compound & space group & system & functional & remark & result \\
\hline
amorphous Al68Hf20Nb12 oxide & - & - & r²SCAN+rVV10 & a learned potential made the glass & harmonic specific heat at 500 K 0.623 J/g·K; harmonic specific heat at 600 K 0.653 J/g·K \\
Pd2BaSb2 (100) & No. 129 & 4.7 Å film & PBEsol & - & DOS near EF (about ±0.2 eV) 0.585 states/eV per atom \\